First-principles data

When HfTiRu2 (space group #225) (+2.4% biaxial strain in the (001) plane, other dimensions held) is calculated with GGA-PBEsol (remark: doubtful), the mean Fermi velocity ⟨v_F⟩ is 4.407 10⁵ m/s.

When Ca2ZrSi4O12 (space group P21/m) (at 300 K) is calculated with r²SCAN, the median mean free path (MFP) of heat-conducting phonons is 8.5 nm, the v_median of heat-carrying phonons is 2.9 km/s and the median heat-carrier lifetime is 2.9 ps.

When Y3Au3Sb4 (space group #220) is calculated with HSE06 + SOC, the Seebeck coefficient α at 600 K without doping is -476 μV K⁻¹ and the Seebeck coefficient α at 900 K without doping is -345 μV K⁻¹.

We ran HSE06 on a random mixed crystal of Sc2Ge1.3Si0.7O7 (space group #12) and found that its calculated SOC-corrected band gap is 6.46 eV, its calculated direct band gap is 6.61 eV and its calculated bowing parameter b of the energy gap is 0.07 eV.

When BaCo2(AsO4)2 (space group #2) is calculated with r2SCAN+U, the occupation n_5p per Ba atom is 5.9, the Ba 5p-band center vs. VBM (occupied states) is -10.96 eV, the occupation n_3d per Co atom is 7.2, the Co 3d-band center vs. VBM (occupied states) is -2.51 eV, the occupation n_4s per As atom is 0.5 and the As 4s-band center vs. VBM (occupied states) is -8.91 eV.

We ran r2SCAN+U+rVV10 shifted to the HSE06 gap on Na2Mn3I2Cl6 (space group #166) and found that its direct optical absorption onset E_onset at 1 μm⁻¹ is 4.11 eV, its calculated absorption edge offset above E_g is 0.07 eV, its direct optical absorption onset E_onset at 10 μm⁻¹ is 5.18 eV, its α_dir(589 nm) is 0.00 per μm and its ideal solar cell efficiency η (thickness L = 0.5 μm, direct absorption) is 0.0 %.

We ran r²SCAN on Cs2RaZn3F12 (space group #166) and found that its μ_0M is 0.078 T and its spin polarization at the Fermi level is -100 %.

When K3NdSm2Te6 (space group #12) is calculated with r2SCAN+rVV10 (remark: 4f levels left out), the hull distance is 0.0 meV/atom, the density ρ is 5.06 g/cm3 and the DFT+SOC formation energy is -1.659 eV atom⁻¹.

We ran r²SCAN on CaIr6Ga12 (space group #166) and found that its EFG tensor eigenvalue V_zz for Ca is -1.25 ×10²¹ V/m², its η of the EFG at Ca is 0.00, its magnitude of the Ca quadrupole coupling constant is 1.23 MHz and its position of the highest-frequency peak in the calcium NQR spectrum is 0.264 MHz.

When LuSnSbO6 (space group #149) is calculated with DD-RSH-CAM with spin-orbit coupling, the calculated E_gap is 6.29 eV.

We ran r²SCAN on BeB2C2 (space group #59) and found that its hull distance is 12 meV/atom, its atomization energy per atom is 6.43 eV atom⁻¹ and its density ρ is 2.33 g/cm3.

We ran r²SCAN on gamma-S (space group #13) and found that its r2SCAN E_g w/o SOC is 2.34 eV. When S (Fddd) is measured, the band gap is 2.6 eV (300 K).

We ran r2SCAN+U on CoGa2GeO6 (space group #15) and found that its pressure derivative of the band gap is 16.5 meV/GPa, its calculated derivative of the band gap with respect to ln V is -3.05 eV, its calculated rate of change of the minimum vertical gap with the natural logarithm of volume is -3.08 eV, its normalized volume derivative of the magnetic moment, (V/M)(dM/dV) is 0.01 and its bulk modulus −V(∂P/∂V) is 185 GPa.

When BaRh2Si2 (space group #14) is calculated with r²SCAN, the modulus of rigidity (G) is 44.0 GPa, the E is 117 GPa, the Poisson's coefficient ν is 0.32, the density ρ is 6.49 g/cm3, the bulk modulus −V(∂P/∂V) is 110 GPa and the universal anisotropy index A^U is 0.64.

When SrAg2(CO3)2 (space group #147) is calculated with r2SCAN+rVV10, the electron DOS mass m_de is 0.67 m₀, the 300 K effective density of conduction-band states N_C is 1.4e+19 cm^-3, the energy separation to the next conduction band is 2.28 eV, the m_h is 3.9 m₀, the hole density-of-states effective mass is 12 m₀ and the N_V (300 K) is 9.9e+20 cm^-3.

When K2CaHfS4 (space group #10) is calculated with optB86b-vdW, the E_form is -1.84 eV atom⁻¹.

When the PbBrF(001)/ZnGa2O4(100) interface is calculated with r2SCAN+rVV10 with HSE06 band edges, the valence band lineup (PbBrF measured from ZnGa2O4) is 1.22 eV and the conduction band lineup (PbBrF measured from ZnGa2O4) is 0.0615 eV.

We ran r²SCAN on La4InN (space group #63) and found that its occupation n_5p per In atom is 2.2, its occupied In 5p band center relative to the Fermi level is -1.29 eV, its occupation n_2p per N atom is 3.8 and its occupied N 2p band center relative to the Fermi level is -3.26 eV.

When Sc2Ti2O5S2 (space group I4/mmm) is calculated with r²SCAN (remark: has imaginary modes; without LO-TO splitting), the ω_max(Γ) is 881 cm-1.

We ran HSE06 on Ba3MgRu2O9 (space group P63/mmc) and found that its calculated direct band gap is 2.68 eV.

When C on Si's site next to interstitial Cu in alpha-quartz SiO2 (space group P3221) is calculated with PBE0 (remark: C_Si–Cu_i(-3) can rearrange into a lower defect; the host may rearrange around C_Si–Cu_i(-3); some electrons of C_Si–Cu_i(-3) may be the host's own; C_Si–Cu_i(-3) may not be converged; C_Si–Cu_i can rearrange into a lower defect; some electrons of C_Si(-2) may be the host's own; the host may rearrange around C_Si(-2); the host may rearrange around Cu_i(-1)), the binding energy E_b (isolated defects minus complex) for C_{Si}²⁻ + Cu_{i}⁻ -> (C_{Si}–Cu_{i})³⁻ is 1.81 eV.

We ran r²SCAN on LaLu3N2Se2F2 (space group #8) (+1% biaxial strain in the (010) plane) and found that its lowest zone-center optical phonon frequency (negative if imaginary) is 64.13 cm-1, its average ε_∞ is 5.499 and its isotropically averaged refractive index n(λ → ∞) is 2.345.

When BiCuZrS4 (space group #74) is calculated with r²SCAN, the electron polaron coupling constant α is 0.717, the E_b (electron polaron) is 22 meV, the polaron mass for electrons is 0.41 m₀, the hole Fröhlich coupling constant is 0.888, the E_b (hole polaron) is 27 meV and the hole-polaron mass m_pol is 0.68 m₀.

We ran r²SCAN on RbHoO2 (space group R-3m) and found that its phonon cutoff frequency is 518 cm-1, its highest LO phonon frequency at Γ is 505 cm-1, its first moment of the normalized phonon density of states is 241 cm-1, its Θ_D from the first moment of the phonon DOS is 462 K, its largest gap in the phonon spectrum is 33 cm-1 and its zero-point vibrational energy (ZPVE) is 44.8 meV/atom.

When LiAlTe2 (space group #122) is calculated with r2SCAN's bands fitted to HSE06's (with spin-orbit coupling), the band gap used in the calculation (HSE06 with spin-orbit coupling) is 2.70 eV.

When TlVCl2F (space group #123) is calculated with HSE06, the calculated direct band gap is 2.46 eV and the calculated SOC-corrected band gap is 2.12 eV.

We ran r²SCAN on a (111)-oriented surface of C15b LaMgNi4 (Mg-terminated, with 3 Ni beneath) and found that its E_vac − E_F is 3.21 eV.

When Sr3In2F12 (space group #127) is calculated with r²SCAN, the electron polaron coupling constant α is 4.86, the E_b (electron polaron) is 213 meV, the polaron mass for electrons is 2.1 m₀ and the mean polar LO phonon energy is 41 meV.

When YFeSbO6 (space group #149) is calculated with r2SCAN+U, the stiffness coefficient c11 is 273 GPa, the stiffness coefficient c12 is 132 GPa, the stiffness coefficient c13 is 100 GPa, the stiffness coefficient c33 is 188 GPa, the stiffness coefficient c44 is 79.2 GPa and the stiffness coefficient c15 is 24.2 GPa.

When HfCrAl5 (space group #123) is calculated with r²SCAN, the average QTAIM charge of Hf is 0.97 e, the average QTAIM charge of Cr is -1.29 e and the average QTAIM charge of Al is 0.06 e.

When BaCaP4O12 (space group #14) is calculated with r²SCAN, the bulk-to-shear modulus ratio is 1.65, the longitudinal sound velocity v_L is 4.88 km/s, the transverse speed of sound is 2.83 km/s, the average sound velocity is 3.14 km/s, the Debye temperature θ_D is 386 K and the lower limit of lattice thermal conductivity is 1.0 W/(m K).

When BaSrSnO4 (space group Cmcm) is calculated with r²SCAN, the magnitude of the Sr quadrupole coupling constant is 32.8 MHz, the position of the highest-frequency peak in the strontium NQR spectrum is 5.47 MHz, the EFG tensor eigenvalue V_zz for Sn is -7.79 ×10²¹ V/m² and the η of the EFG at Sn is 0.01.